holmium tritelluride (HoTe3) (space group Cmcm, No. 63)
functional: r²SCAN
electron–phonon coupling constant λ: 0.61
Σλ_ν/λ for the three lowest phonon branches (ν = 1–3): 20 %
SC transition temperature with 4f magnetism ignored: 1.7 K
anisotropic-gap critical temperature with the 4f electrons treated as non-magnetic: 1.9 K
McMillan T_c neglecting 4f magnetic moments: 1.8 K
Allen–Dynes T_c neglecting 4f magnetic moments: 1.9 K

NdRhSi2 (space group Cmcm)
functional: r²SCAN
electron–phonon coupling constant λ: 0.68
Σλ_ν/λ for the three lowest phonon branches (ν = 1–3): 33 %
SC transition temperature with 4f magnetism ignored: 3.9 K
anisotropic-gap critical temperature with the 4f electrons treated as non-magnetic: 3.9 K
McMillan T_c neglecting 4f magnetic moments: 4.4 K
Allen–Dynes T_c neglecting 4f magnetic moments: 4.5 K

HfMoP (space group P-62m, No. 189)
functional: PBEsol + SOC
electron–phonon coupling constant λ: 0.24
Σλ_ν/λ for the three lowest phonon branches (ν = 1–3): 16 %
SC transition temperature (Tc): 0.00 K
anisotropic superconducting transition temperature: 0.00 K
phonon-enhanced Sommerfeld coefficient: 3.2 mJ/(K² mol of formula units)
sum of the spin-up and spin-down DOS at the Fermi energy: 0.36 per eV per atom

Hf2TiN (space group Immm, No. 71)
functional: PBEsol + SOC
electron–phonon coupling constant λ: 0.34
Σλ_ν/λ for the three lowest phonon branches (ν = 1–3): 33 %
SC transition temperature (Tc): 0.00 K
anisotropic superconducting transition temperature: 0.00 K
phonon-enhanced Sommerfeld coefficient: 6.9 mJ/(K² mol of formula units)
sum of the spin-up and spin-down DOS at the Fermi energy: 0.55 per eV per atom